First-principles data

AlY3Zn2 in P4/mmm
functional: DFT-r2SCAN
ΔE_hull: 6 meV atom⁻¹
atomization energy per atom: 3.56 eV atom⁻¹
DOS(E_F): 0.72 per eV per atom
unrenormalized Sommerfeld coefficient γ_0: 10.26 mJ/(mol K²)
mass per unit volume: 5.13 g cm⁻³

Cu6Ga2Pt in C2/c
functional: DFT-r2SCAN
ΔE_hull: 68 meV atom⁻¹
atomization energy per atom: 4.00 eV atom⁻¹
DOS(E_F): 0.30 per eV per atom
unrenormalized Sommerfeld coefficient γ_0: 6.30 mJ/(mol K²)
mass per unit volume: 10.35 g cm⁻³
formation energy E_f calculated with spin–orbit coupling (SOC): -0.137 eV atom⁻¹

CuNi4S8 in F-43m
functional: r²SCAN, harmonic
r2SCAN phonon entropy S_ph(298 K): 309 J/(mol K)
highest q = 0 phonon frequency from the analytic part of the r2SCAN dynamical matrix: 405 1/cm
max. imag. phonon freq. (r2SCAN, listed as negative, 0 if none): 0 1/cm
softest optical mode frequency at the Γ point (r2SCAN, negative for an unstable mode): 129 1/cm
mode-averaged phonon frequency ω_avg from the r2SCAN meta-GGA: 253 1/cm
zero-point energy E_ZP from r2SCAN phonons: 47.1 meV atom⁻¹

B4Ga3LaO12 in R32, temperature: 300
functional: PET-MAD, anharmonic (SCPH), at 300 K, on a structure that the potential relaxed and DFT didn't
volume at 300 K from SCPH with a machine-learned potential: 10.00 Å³/atom
lattice vibrational entropy at T = 300 K (SCPH, ML force field): 296 J/(mol K)

Ca3Ni3Zn8 in Immm
functional: DFT-r2SCAN
ΔE_hull: 66 meV atom⁻¹
atomization energy per atom: 2.53 eV atom⁻¹
DOS(E_F): 0.50 per eV per atom
unrenormalized Sommerfeld coefficient γ_0: 16.5 mJ/(mol K²)
mass per unit volume: 5.72 g cm⁻³

RuCo6Ni2 in Immm
functional: PBEsol+DMFT
linear specific heat coefficient γ: 123.39 mJ/(mol K²)

NbPt5Zn2 in I4/mmm
functional: PBEsol+DMFT
linear specific heat coefficient γ: 8.632 mJ/(mol K²)

Au4In9Sr11 in Cmmm
functional: DFT-r2SCAN
ΔE_hull: 33 meV atom⁻¹
atomization energy per atom: 2.92 eV atom⁻¹
DOS(E_F): 0.40 per eV per atom
unrenormalized Sommerfeld coefficient γ_0: 22.6 mJ/(mol K²)
mass per unit volume: 6.30 g cm⁻³
formation energy E_f calculated with spin–orbit coupling (SOC): -0.636 eV atom⁻¹

MgPd9Sc2 in P4/mmm
functional: DFT-r2SCAN
ΔE_hull: 4 meV atom⁻¹
atomization energy per atom: 4.62 eV atom⁻¹
DOS(E_F): 0.76 per eV per atom
unrenormalized Sommerfeld coefficient γ_0: 21.5 mJ/(mol K²)
mass per unit volume: 9.55 g cm⁻³

InRh4Sb3 in Pm
functional: DFT-r2SCAN
ΔE_hull: 0.0 meV atom⁻¹
atomization energy per atom: 4.51 eV atom⁻¹
DOS(E_F): 0.19 per eV per atom
unrenormalized Sommerfeld coefficient γ_0: 3.52 mJ/(mol K²)
mass per unit volume: 9.95 g cm⁻³
formation energy E_f calculated with spin–orbit coupling (SOC): -0.529 eV atom⁻¹

AsRh2Sn in Pmn2_1
functional: DFT-r2SCAN
ΔE_hull: 48 meV atom⁻¹
atomization energy per atom: 4.78 eV atom⁻¹
DOS(E_F): 0.19 per eV per atom
unrenormalized Sommerfeld coefficient γ_0: 1.84 mJ/(mol K²)
mass per unit volume: 9.80 g cm⁻³
formation energy E_f calculated with spin–orbit coupling (SOC): -0.527 eV atom⁻¹

Se2V5 in I4/mmm
functional: PBEsol+DMFT
linear specific heat coefficient γ: 19.187 mJ/(mol K²)

LaMg5Ge2 in Immm
functional: DFT-r2SCAN
ΔE_hull: 60 meV atom⁻¹
atomization energy per atom: 2.89 eV atom⁻¹
DOS(E_F): 0.33 per eV per atom
unrenormalized Sommerfeld coefficient γ_0: 6.32 mJ/(mol K²)
mass per unit volume: 3.71 g cm⁻³

In5Nb2 in P4/mbm
functional: DFT-r2SCAN
ΔE_hull: 0.0 meV atom⁻¹
atomization energy per atom: 3.69 eV atom⁻¹
DOS(E_F): 0.46 per eV per atom
unrenormalized Sommerfeld coefficient γ_0: 7.63 mJ/(mol K²)
mass per unit volume: 8.33 g cm⁻³

AlPdRuSc in Pmmm
functional: DFT-r2SCAN
ΔE_hull: 35 meV atom⁻¹
atomization energy per atom: 5.37 eV atom⁻¹
DOS(E_F): 0.18 per eV per atom
unrenormalized Sommerfeld coefficient γ_0: 1.72 mJ/(mol K²)
mass per unit volume: 7.67 g cm⁻³

Sc4HfAl5 in P4/mmm
functional: DFT-r2SCAN
ΔE_hull: 22 meV atom⁻¹
atomization energy per atom: 4.50 eV atom⁻¹
DOS(E_F): 0.59 per eV per atom
unrenormalized Sommerfeld coefficient γ_0: 13.9 mJ/(mol K²)
mass per unit volume: 4.27 g cm⁻³
formation energy E_f calculated with spin–orbit coupling (SOC): -0.456 eV atom⁻¹